First-principles data

| Compound | Space group | Method | Remark | Formation energy [eV atom⁻¹] | measured |
|---|---|---|---|---|---|
| CaFe2AsN | Cmcm | r2SCAN | - | -0.68 | - |
| alpha-Li2IrO3 | C2/m | HSEsol | - | -1.48 | - |
| CoPt2 | I4/mmm | r2SCAN+rVV10 | doubtful: it includes the strain energy of another functional's geometry | -0.16 | - |
| SnP4O11 | P2_1/c | r2SCAN | - | -2.10 | - |
| HfRh5As | P4/mmm | r2SCAN | - | -0.64 | - |
| Ni4Pt2O9 | P-3c1 | r2SCAN+U | - | -0.92 | - |
| MgZn2Te3 | P-4m2 | r2SCAN | - | -0.72 | - |
| Rb4LiAg3F12 | Im-3m | r2SCAN | - | -2.22 | - |
| MgLa2Zn3Al4 | P-4m2 | r2SCAN | - | -0.43 | - |
| Nb2Co2Ga | Immm | r2SCAN | - | -0.15 | - |
| MoVB4 | P6/mmm | AM05 | doubtful: it includes the strain energy of another functional's geometry | -0.61 | - |
| La5Pt2O12 | C2/m | r2SCAN | - | -2.72 | - |
| K3TlIn2I6 | Cm | HSE06 | - | -1.14 | - |
| MgZn3 | Pmmn | r2SCAN | - | -0.07 | - |
| Bi8Sb7AsO32 | P-1 | r2SCAN | - | -1.48 | - |
| MoAl4 | Cm | PBEsol | - | -0.24 | - |
| LuPtSi2 | Cmcm | r2SCAN | - | -0.94 | - |
| LaRhGe2 | Cmcm | r2SCAN | - | -0.93 | - |
| YHf4N6 | Cmcm | r2SCAN | - | -1.97 | - |
| Y2S3 | Pbcn | r2SCAN+rVV10 | - | -2.38 | Y2S3 (P21/m): formation enthalpy -1180 kJ/mol (298 K) |
| La2Rh3Ge5 | Ibam | r2SCAN | - | -0.89 | - |
| TiPtNi2 | Cmcm | AM05 | doubtful: it includes the strain energy of another functional's geometry | -0.67 | - |
| La3Al2RhO9 | P-3m1 | r2SCAN | - | -3.17 | - |
| Pd7InSi2 | I4/mmm | r2SCAN | - | -0.63 | - |